- InCuSiS4 (I-4, #82): DFT-r2SCAN unit-cell volume (Z = 2) 305.2 Å³
- Cu2Pt (I4/mmm, #139): DFT-PBEsol cell volume V 75.48 Å³, number of atoms in the cell 6
- SnAgNaBaSe4 (C2, #5): PET-OMat-S (machine-learned potential) volume of the conventional unit cell 481.5 Å³, number of formula units Z 2
- NaLaO2 (R-3m, #166): DFT-HSE06 unit cell volume (hexagonal axes) 239.7 Å³, number of formula units Z 3
- CoMo6 (I4/mmm, #139): EAM (force field) cell volume V (14 atoms) 212.6 Å³
- Be2Al2Si2P5N (P1): SevenNet-l3i5 (machine-learned potential) cell volume V (12 atoms) 192.3 Å³, volume per atom 16.02 Å³
- MgHg3S2Te2 (Amm2): DFT-PBEsol conventional cell volume 466.8 Å³, number of formula units Z 2
- Al2AsSb (P-4m2, #115): DFT-PBEsol (remark: doubtful) volume of the unit cell 104.0 Å³, number of formula units Z 1
- Al2KRbF8 (Cmmm, #65): rVV10 unit cell volume (24 atoms) 326.0 Å³
- WFeLaCaO6 (P2_1, #4): r²SCAN+U unit cell volume 249.2 Å³, number of formula units Z 2
- Bi24IrTe23Se24 (Cm): r²SCAN+rVV10 cell volume V 4579 Å³, number of atoms in the cell 144
- InGaS3 (I4/mcm): MACE-MPA-0 (machine-learned potential) volume of the conventional unit cell 410.6 Å³, number of formula units Z 4